Computed values

Q: What does r²SCAN give for ordered Ga₀.₅Al₀.₅P (space group R3m) (at 300 kelvin)?
A: The lattice thermal conductivity (a) is 60 W/(m K), the lattice thermal conductivity (b) is 60 W/(m K) and the lattice thermal conductivity (c) is 46 W/(m K).

Q: What does r²SCAN give for MgV₂Ir₃ (space group P4/mmm)?
A: The mean Bader charge (Mg) is 1.60 e, the mean Bader charge (V) is 1.29 e and the mean Bader charge (Ir) is -1.39 e.

Q: What does r2SCAN with hybrid band edges give for amorphous Ca2La2O5 on GaN (remark: a learned potential made the glass; this method failed a lab check: barrier for electrons)?
A: The electron barrier is 1.587 eV.

Task: estimate the r²SCAN result for InPS4 (space group I-4) (at 600 K).
Answer: cubic forces at classical thermal displacements percent of harmonic 23, four phonon percent of heat carrying phonons scattering 26 and tunnelling percent of conductivity 5

Task: estimate the r²SCAN result for Fe₄Co₃Ir (space group P4/mmm).
Answer: states at Fermi level with spin-orbit coupling 0.44 per eV per atom and cohesive energy with spin-orbit coupling 5.04 eV/atom

Q: What does r²SCAN give for Ca2PtCu4Ge3 (space group P-4m2)?
A: The width of hyperbolic range is 0.00 eV and the mean interband ε2 from 800 to 2500 nm is 40.

Q: What does r2SCAN+rVV10 give for the (100) surface of Pd7Te (space group Fm-3m)?
A: The surface energy is 1.7 J/m².

Q: What does HSE give for the (Vac_N + Si_Al) complex in AlN?
A: The transition level above valence band (+2/+1) is 3.14 eV, the transition level below conduction band (+2/+1) is 2.45 eV, the transition level above valence band (+1/0) is 3.72 eV, the transition level below conduction band (+1/0) is 1.88 eV, the transition level above valence band (0/-1) is 4.76 eV and the transition level below conduction band (0/-1) is 0.84 eV.

Q: What does r²SCAN give for ordered Ta₀.₃₇₅Nb₀.₆₂₅ (space group P4/mmm)?
A: The lattice constant a is 3.302 Å and the lattice constant c is 13.22 Å.

Q: What does MS-B86bl give for Ag (+1.5% biaxial strain in (110), no Poisson relaxation)?
A: The density of states within about 0.2 eV of the Fermi level is 0.269 states/eV per atom, the mean Fermi velocity is 14.17 10⁵ m/s, the energy relative to the unstrained cell is 4.984 meV/atom and the mean in-plane stress, positive in tension is 3.108 GPa.

Task: estimate the HSE result for Hg3(BH4)2Te2 (space group C2).
Answer: calculated band gap 3.3 eV

Task: estimate the HSE06 with spin–orbit coupling result for Ag₆Te₂Se (space group C2/m).
Answer: undoped conductivity over relaxation time (best conducting, 300 K) 0.30 ×10¹⁸ per Ω m s, undoped conductivity over relaxation time (best conducting, 600 K) 1.7 ×10¹⁸ per Ω m s, undoped conductivity over relaxation time (best conducting, 900 K) 3.6 ×10¹⁸ per Ω m s, undoped conductivity over relaxation time (second, 300 K) 0.22 ×10¹⁸ per Ω m s, undoped conductivity over relaxation time (second, 600 K) 1.4 ×10¹⁸ per Ω m s and undoped conductivity over relaxation time (second, 900 K) 3.0 ×10¹⁸ per Ω m s

Task: estimate the r2SCAN with HSE06 band edges result for interstitial H in beta-TaON (space group P21/c) (in the growth that favours it most).
Answer: formation energy with Fermi level at valence band top (charge +1) -0.64 eV and formation energy with Fermi level at valence band top (charge -1) 4.96 eV

Q: What does r2SCAN+rVV10 give for a (101̄1) slab of α-MnTe (space group P6₃/mmc)?
A: The surface energy is 0.7 J/m².

Task: estimate the isotropic Eliashberg theory in r2SCAN result for Ti₄NbCN₄ (space group I4/mmm).
Answer: superconducting temperature by isotropic Eliashberg theory 14.8 K

Q: What does rev-vdW-DF2 give for Ti₃SnN₂ (space group P6₃/mmc)?
A: The density of states within about 0.4 eV of the Fermi level is 0.568 states/eV per atom.